DFT results

compound, space group, theory, result
Li2CuSiO4, I-42m, HSE06 hybrid DFT, sizes of the largest moments within atomic spheres (Cu) 0.76 μB
NiAuF6, R-3, HSE06 hybrid DFT, sizes of the largest moments within atomic spheres (Ni) 1.69 μB; sizes of the largest moments within atomic spheres (Au) 0.39 μB; sizes of the largest moments within atomic spheres (F) 0.16 μB
C6H12CuN2O4, P2_1/c, HSE06 hybrid DFT, sizes of the largest moments within atomic spheres (Cu) 0.73 μB
PdN2F3, C2/m, HSE06 hybrid DFT, sizes of the largest moments within atomic spheres (Pd) 0.57 μB